Calculated properties

Task: estimate the self-consistent phonons (a learned potential corrected by r2SCAN, on DFT's structure as the potential relaxed it when warm) result for AgTlSb₂Te₄ (#166) (temperature: 600).
Answer: SCPH lowest static phonon frequency of the superlattice at 600 K with an interatomic potential corrected to the r2SCAN level -6 1/cm, static ω of the softest cell-doubling phonon (T = 600 K, SCPH, r²SCAN-corrected ML potential) -6 1/cm, static frequency of the lowest-lying zone-centre optic mode at 600 K by SCPH with an interatomic potential corrected to the r2SCAN level 25 1/cm, vibrational anharmonicity σ at 600 K calculated by SCPH with an r2SCAN-corrected machine-learning force field 0.54, SCPH phonon free energy at 600 K using a machine-learned potential corrected to r2SCAN -280.1 meV atom⁻¹ and SCPH phonon entropy Sph(600 K) from an ML potential with an r²SCAN correction 558.4 J/(mol K)

Q: What does PBEsol, harmonic give for Ru₃NaP₃ (#139) (element: Ru)?
A: The upper bound over lower bound of the lowest phononic bandgap from DFT-PBEsol (taken as 1 without a gap) is 1.23, the phonon zero-point energy (ZPE) with the PBEsol functional is 48.7 meV atom⁻¹, the phonon entropy at 298 K calculated with the PBEsol functional is 166.6 J/(mol K), the constant-volume heat capacity at 298 K (PBEsol, harmonic approximation) is 150.5 J/(mol K), the normalized first moment of the Ru partial phonon DOS (PBEsol) is 203 1/cm and the Ru RMS thermal displacement per Cartesian direction at 298 K from PBEsol is 0.065 Å.

Task: estimate the PET-OMAD-S (machine-learned potential) result for ordered Zn₀.₅Hg₀.₅Se (#115).
Answer: average linear thermal expansion coefficient at 300 K 5.495 10⁻⁶/K, thermodynamic Grüneisen parameter γth at 300 K 0.588, isobaric heat capacity at 300 K 48.14 J/(mol K) and S at 298.15 K 86.20 J/(mol K)

Q: What does PBEsol, harmonic give for Zr₂LiN₃ (#12)?
A: The upper bound over lower bound of the lowest phononic bandgap from DFT-PBEsol (taken as 1 without a gap) is 1, the phonon zero-point energy (ZPE) with the PBEsol functional is 65.5 meV atom⁻¹ and the phonon entropy at 298 K calculated with the PBEsol functional is 108.6 J/(mol K).

Task: estimate the GGA-PBEsol result for LiAlGe (F-43m).
Answer: lowest zone-center optical phonon frequency (negative if imaginary) 292.6 1/cm, average linear thermal expansion coefficient at 300 K 13.72 10⁻⁶/K, thermodynamic Grüneisen parameter γth at 300 K 1.196, isobaric heat capacity at 300 K 66.72 J/(mol K) and S at 298.15 K 73.26 J/(mol K)

Task: estimate the PET-OMAD-S (machine-learned potential) result for rock salt RbI (#225) (at 2 GPa).
Answer: average linear thermal expansion coefficient at 300 K 24.63 10⁻⁶/K, thermodynamic Grüneisen parameter γth at 300 K 1.587, isobaric heat capacity at 300 K 51.08 J/(mol K) and S at 298.15 K 109.30 J/(mol K)
Experiment gives RbI (Fm-3m) at ambient pressure a Grüneisen parameter of 1.5 (expansion) and a heat capacity of 53.2 J/(mol K) (298 K). Experiment gives RbI (NaCl type, Fm-3m) at ambient pressure a linear thermal expansion coefficient of 42 10⁻⁶/K. Experiment gives RbI (cubic, Fm-3m) at ambient pressure a standard entropy of 118 J/(mol K) (298 K).

Task: estimate the PBEsol, harmonic result for Ga₂In₂Ba (#139).
Answer: upper bound over lower bound of the lowest phononic bandgap from DFT-PBEsol (taken as 1 without a gap) 1.32, phonon zero-point energy (ZPE) with the PBEsol functional 19.7 meV atom⁻¹ and phonon entropy at 298 K calculated with the PBEsol functional 222.0 J/(mol K)

Task: estimate the GGA-PBEsol result for ZrSiS (#129).
Answer: S at 298.15 K 66.33 J/(mol K)

Q: What does PBEsol, harmonic give for In₅RhAc (#123) (element: In)?
A: The upper bound over lower bound of the lowest phononic bandgap from DFT-PBEsol (taken as 1 without a gap) is 1, the phonon zero-point energy (ZPE) with the PBEsol functional is 19.2 meV atom⁻¹, the phonon entropy at 298 K calculated with the PBEsol functional is 314.3 J/(mol K), the constant-volume heat capacity at 298 K (PBEsol, harmonic approximation) is 170.8 J/(mol K), the normalized first moment of the In partial phonon DOS (PBEsol) is 99 1/cm and the In RMS thermal displacement per Cartesian direction at 298 K from PBEsol is 0.109 Å.

Task: estimate the PET-OMAD-S (machine-learned potential) result for L21 AlCu₂Sc.
Answer: lowest zone-center optical phonon frequency (negative if imaginary) 116.4 1/cm, average linear thermal expansion coefficient at 300 K 15.58 10⁻⁶/K, thermodynamic Grüneisen parameter γth at 300 K 1.868, isobaric heat capacity at 300 K 95.28 J/(mol K) and S at 298.15 K 129.20 J/(mol K)

Task: estimate the PET-OMat, quasi-harmonic to first order, at constant pressure (on a structure that the potential relaxed and DFT didn't) result for Al₂La₆As₇ (#148).
Answer: molar heat capacity Cp at 300 K using a machine-learning force field 364 J/(mol K)

Task: estimate the GGA-PBEsol result for TaAs₂ (#139).
Answer: S at 298.15 K 105.15 J/(mol K)